| Formula | Space group | Functional | Remark | Energy difference ΔE with respect to the P63/mmc phase [meV/atom] |
|---|---|---|---|---|
| CaHgGe | No. 129 | vdW-DF-C09 | doubtful: it includes the strain energy of another functional's geometry | 41.90 |